DFT results

crystal; space group; case; method; surface energy [J/m2]
L21 Ni2ZnGe; -; (110) face, non-spin-polarized; PBE; 0.96
ordered NiGe0.5Si0.5; P2_1; (001) face, d_slab = 9.2 Å; PET-OMat-S (machine-learned potential); 0.73
YAuGe; P6_3mc; (11-20) face, d_slab = 4.4 Å; PBEsol; 1.39
Mg2Sn (magnesium stannide); P-62m; (10-11) face; r²SCAN; 0.62